| crystal | space group | case | functional | remark | result |
|---|---|---|---|---|---|
| Cu3NbSe2S2 | Cmm2 | S_Se, under the most favorable growth conditions for the defect | r2SCAN with HSE06 band edges | - | formation energy with Fermi level at valence band top (charge 0) -0.01 eV |
| Sn3Si7 | Imm2 | - | GGA-PBEsol | - | lowest optical phonon at the zone centre (negative if imaginary) 39.15 cm⁻¹ |
| TeSO4 | Cc | - | r2SCAN+rVV10 | - | net moment 0.00 μB/atom |
| silver bismuthate (AgBiO3) | R-3 | - | r²SCAN | - | energy of formation -0.66 eV/atom |
| Cu3Zn | P63/mmc | - | optPBE-vdW | - | density of states within about 0.2 eV of the Fermi level 0.267 states/eV per atom |
| C17H15ClO3S | P-1 | - | r2SCAN+rVV10 | - | electrons per atom (filled shells, C 2p) 2.8; band centre from the valence band top (filled shells, C 2p) -4.72 eV; electrons per atom (filled shells, H 1s) 0.7; band centre from the valence band top (filled shells, H 1s) -5.21 eV; electrons per atom (filled shells, O 2p) 4.6; band centre from the valence band top (filled shells, O 2p) -4.07 eV |
| Ti3Sb | Pm-3n | 121Sb Mössbauer spectrum | r²SCAN | - | isomer shift against InSb (Sb) 2.96 mm/s; quadrupole coupling (Sb) 0.00 mm/s |
| TbNiIn | P-62m | - | r²SCAN | - | highest phonon frequency 214 cm-1; mean phonon frequency 116 cm-1; Debye temperature of the mean phonon frequency 222 K; widest phonon gap 26 cm-1; zero point energy 21.5 meV/atom; isochoric specific heat at 298 K 0.219 J/(g K) |
| SrYAu2Ga2 | P-3m1 | - | r²SCAN | - | colour CIELAB (L*) 78; colour CIELAB (a*) 1; colour CIELAB (b*) 13; colour CIELAB (C*) 13 |
| YNiCu | P-6m2 | - | r²SCAN | - | field gradient Vzz (Cu) 4.94 ×10²¹ V/m²; field gradient's asymmetry (Cu) 0.00; quadrupole coupling size (Cu) 26.3 MHz; highest NQR line (Cu) 13.1 MHz |
| ZnMnGeO4 | Pnma | at 300 K | r2SCAN+U | - | median speed (heat carriers along the best direction) 2.4 km/s; median lifetime (heat carriers along the best direction) 7.5 ps |
| C6H9Br2IN2 | P-1 | - | r2SCAN+rVV10 | - | energy above hull 185 meV/atom; cohesive energy 4.26 eV/atom; density 2.59 g/cm³; formation energy with spin-orbit coupling -0.191 eV/atom |
| copper magnesium tin sulfide (Cu2MgSnS4) | Pm | - | r2SCAN+rVV10 | - | net moment 0.00 μB/atom |
| TaCrC | P3m1 | -0.75% biaxial strain in the (11-20) plane | r²SCAN | - | density of states within about 0.2 eV of the Fermi level 0.419 states/eV per atom; mean Fermi velocity 4.063 10⁵ m/s; energy relative to the unstrained cell 2.351 meV/atom; mean in-plane stress, positive in tension -4.308 GPa |
| NaMnIO6 | P312 | - | r2SCAN+U | - | energy to give off O2 0.70 eV per molecule; mass that the first step gives off as O2 5.3 % |
| rubidium iodate (RbIO3) | R3m | - | r²SCAN | - | distance to the next valence band 0.59 eV |
| CsInSb | C2/m | - | r2SCAN+rVV10 | - | energy above hull 0.0 meV/atom; cohesive energy 2.62 eV/atom; density 5.47 g/cm³; formation energy with spin-orbit coupling -0.548 eV/atom |
| ZnIrAsO6 | P-31c | 600 K | r²SCAN | - | lattice thermal conductivity 3.4 W/(m K); isotopically pure lattice thermal conductivity 3.4 W/(m K); lattice thermal conductivity in 100 nm grains 2.8 W/(m K); lattice thermal diffusivity 0.94 mm²/s; isochoric heat capacity 3.62 MJ/(m³ K); heat capacity weighted anharmonic linewidth percent of frequency 4.5 |
| Ba4CoCuAg2N2 | I4/mmm | - | SevenNet-l3i5 (machine-learned potential) | - | volume 25.9 Å³/atom |
| chalcopyrite CuInSe2 | I-42d | +2.4% biaxial strain in the (110) plane, other dimensions held | r²SCAN | - | lowest optical phonon at the zone centre (negative if imaginary) 60.37 cm⁻¹ |
| Mg5SeS4 | I4/mmm | interstitial Mg, in the growth that favours it most | r2SCAN with HSE06 band edges | further charges may be stable | formation energy with Fermi level in mid gap 1.66 eV |
| Ba2P7Cl | P21/m | electrons | HSE06 + SOC | - | highest power factor over relaxation time (300 K) 6.7 ×10¹⁰ W/(m K² s); highest power factor over relaxation time (600 K) 18 ×10¹⁰ W/(m K² s); highest power factor over relaxation time (900 K) 28 ×10¹⁰ W/(m K² s) |
| CrIrO4 | Cmmm | - | r2SCAN+U | - | volume 10.2 Å³/atom |
| La2TaNbO8 | C2 | (100) in-plane biaxial strain of +1.6% | G0W0+BSE | doubtful | binding energy of the lowest direct exciton 0.973 eV; energy of the lowest bright exciton 5.631 eV; refractive index at 589 nm with excitons 2.110 |